## Rb2GeI2Br2 (space group Fmm2, No. 42)
r2SCAN results
optical dielectric constant calculated with r2SCAN: 4.79

## AlSbTe (space group R3)
r2SCAN results
optical dielectric constant calculated with r2SCAN: 6.58

## Cs2HgZnF6 (space group R-3m)
r2SCAN results
optical dielectric constant calculated with r2SCAN: 2.64

## BaSn3S4 (space group R3m)
r2SCAN results
optical dielectric constant calculated with r2SCAN: 7.97

## AlPO4·H2O (space group P1, No. 1)
r2SCAN results
optical dielectric constant calculated with r2SCAN: 2.28